In2AlScO6 (R3, #146) by SevenNet-l3i5 (machine-learned potential) => conventional cell volume (hexagonal axes) 350.4 Å³, number of formula units Z 3, volume per atom 11.68 Å³
Hg6ZnTe7 (R3m, #160) by HISS => volume of the unit cell (hexagonal axes) 1415 Å³, number of atoms in the cell 42, volume per atom 33.69 Å³
AuIn2 (Fm-3m) by GGA-PBE => unit cell volume 299.8 Å³, number of atoms in the cell 12, volume per atom 24.98 Å³
Ru3WO8 (Cmmm, #65) by MACE-MPA-0 (machine-learned potential) => unit cell volume 269.0 Å³, number of atoms in the cell 24, volume per atom 11.21 Å³
GeSi4C (Imm2, #44) by GGA-PBEsol => unit cell volume (Z = 2) 201.0 Å³
SnGeCO6 (P312) by SOGGA11 => unit-cell volume 81.98 Å³, number of formula units Z 1
Ag3PSe4 (Pmn21) by GGA-PBEsol => cell volume 372.7 Å³, number of atoms in the cell 16
La3Al3Si (Imm2) by r²SCAN => unit cell volume (Z = 2) 378.5 Å³
SnPtNb (P63mc, #186) by r²SCAN => conventional cell volume 108.4 Å³, number of formula units Z 2
CrB-type AlZr by HSE06 => unit cell volume 156.0 Å³, number of formula units Z 4
AgIr3 (P4/mmm, #123) by LDA => unit cell volume (4 atoms) 57.44 Å³
Nb3Te4 (P63/m) by r²SCAN => conventional cell volume 370.6 Å³, number of atoms in the cell 14
GaAlN2 (Cm) by GGA-PBEsol => conventional cell volume (16 atoms) 174.6 Å³
Ni4ZrS4 (I-42m, #121) by r²SCAN => volume of the unit cell (18 atoms) 299.1 Å³
Sn2NiBa (Cmcm, #63) by r²SCAN => cell volume V (16 atoms) 419.8 Å³
wurtzite MgS (P63mc) by GGA-PBEsol => unit cell volume (4 atoms) 90.02 Å³